Cs2SeTeS (Cc)
functional: r2SCAN meta-GGA
volume of the unit cell (Z = 4): 828.9 Å³
volume per atom: 41.44 Å³

ZnCrO4 (I-4)
functional: r2SCAN+U
volume of the unit cell (Z = 2): 226.6 Å³

K3Bi2PuTe6 (C2/m)
functional: r2SCAN+rVV10
volume of the unit cell (Z = 2): 876.0 Å³

Na2LiAlF6 (Fm-3m)
functional: DFT (PBE)
volume of the unit cell: 447.6 Å³
number of atoms in the cell: 40

La3Ru2B2N3 (I4/mmm)
functional: r2SCAN meta-GGA
volume of the unit cell: 298.4 Å³
number of formula units Z: 2

Fe3Ir (P63/mmc)
functional: r2SCAN meta-GGA
volume of the unit cell: 88.29 Å³
number of atoms in the cell: 8
volume per atom: 11.04 Å³

TaRuP (F-43m)
functional: LAK
volume of the unit cell (Z = 4): 202.7 Å³

K4HI3 (R3m)
functional: r2SCAN meta-GGA
volume of the unit cell (hexagonal axes, 24 atoms): 1035 Å³

CaAgSe2 (P4/mmm)
functional: SevenNet-l3i5 (machine-learned potential)
volume of the unit cell (4 atoms): 95.43 Å³

K2ThCu2S4 (C2/m)
functional: r2SCAN meta-GGA
volume of the unit cell (18 atoms): 416.6 Å³
volume per atom: 23.14 Å³

BaGa2UBr8 (P2/m)
functional: r2SCAN+U
volume of the unit cell (Z = 1): 468.1 Å³

Gd3Si2 (P4/mbm)
functional: HSE06 hybrid DFT
volume of the unit cell (10 atoms): 244.9 Å³

V4O2H7F (P1)
functional: DFT (PBEsol)
volume of the unit cell: 131.8 Å³
number of formula units Z: 1

L21 Ni2ZrAl
functional: r2SCAN meta-GGA
volume of the unit cell (16 atoms): 225.1 Å³

AgMnO4 (silver(I) permanganate) (P21/c)
functional: HSE06 hybrid DFT
volume of the unit cell (24 atoms): 361.7 Å³

CdHg3Se3Te (R3m)
functional: WC
volume of the unit cell (hexagonal axes): 725.0 Å³
number of formula units Z: 3
volume per atom: 30.21 Å³

LiPt4Au2Cd (Pmmm)
functional: DFT (PBE)
volume of the unit cell (8 atoms): 131.2 Å³
volume per atom: 16.40 Å³

ZnSiO3 (zinc metasilicate) (Ibam)
functional: MACE-MPA-0 (machine-learned potential)
volume of the unit cell: 581.1 Å³
number of formula units Z: 8
volume per atom: 14.53 Å³

Bi8Al16TeSe31 (P1)
functional: HSEsol
volume of the unit cell: 1505 Å³
number of atoms in the cell: 56

In3GaAl2As2Sb4 (Cm)
functional: MACE-MPA-0 (machine-learned potential)
volume of the unit cell: 736.3 Å³
number of formula units Z: 2

WRh3Al2 (P4/mmm)
functional: PET-OMat-S (machine-learned potential)
volume of the unit cell: 83.59 Å³
number of atoms in the cell: 6
volume per atom: 13.93 Å³

Y3IrNi2 (P4/mmm)
functional: DFT (PBEsol)
volume of the unit cell: 113.1 Å³
number of formula units Z: 1
volume per atom: 18.84 Å³

Fe3PbTe2 (P63/mmc)
functional: r2SCAN+rVV10
volume of the unit cell (Z = 2): 270.8 Å³

BaAs2S4 (Cc)
functional: HSEsol
volume of the unit cell (Z = 4): 739.5 Å³
volume per atom: 26.41 Å³

Sc5ZrIn4 (P4/mmm)
functional: SevenNet-l3i5 (machine-learned potential)
remark: doubtful: it relaxed to a cell whose proportions differ from the given one's by over 8%
volume of the unit cell (10 atoms): 231.6 Å³

Y2SSe2 (R3m)
functional: vdW-DF2
volume of the unit cell (hexagonal axes, 15 atoms): 446.5 Å³
volume per atom: 29.77 Å³

Ti4CoSb2 (I4/mcm)
functional: r2SCAN+rVV10
volume of the unit cell: 509.6 Å³
number of atoms in the cell: 28

La4Te3SeS3 (C2)
functional: r2SCAN meta-GGA
volume of the unit cell (22 atoms): 731.5 Å³

Ta2MoC2 (P4/nmm)
functional: r2SCAN meta-GGA
volume of the unit cell: 242.8 Å³
number of atoms in the cell: 20

CaTa2O6 (calcium metatantalate) (C2/m)
functional: DFT (PBEsol)
volume of the unit cell: 245.9 Å³
number of atoms in the cell: 18

AuZnAl (F-43m)
functional: r2SCAN meta-GGA
volume of the unit cell (12 atoms): 217.2 Å³
volume per atom: 18.10 Å³

MgNbFe4 (F-43m)
functional: r2SCAN meta-GGA
volume of the unit cell (Z = 4): 324.0 Å³